Simulation summary

| Compound | Symmetry | Method | Remark | net magnetic moment μ [Bohr magnetons per atom] |
|---|---|---|---|---|
| Rh3V2O10 | P21/c | r2SCAN+rVV10 | the magnetic order is undecided | 0.07 |